Computed values

r²SCAN gives DyNi12B6 (#166) a unit cell volume (hexagonal axes, Z = 3) of 560.9 Å³.
HSE predicts that Ga2S2Te (#109) has a unit cell volume of 523.0 Å³, a number of formula units Z of 4 and a volume per atom of 26.15 Å³.
EAM (force field) gives W3Pt6CoCu2 (#65) a unit cell volume (24 atoms) of 352.5 Å³ and a volume per atom of 14.69 Å³.
GGA-PBEsol predicts that MoRu (#123) has a unit cell volume of 28.60 Å³ and a number of atoms in the cell of 2.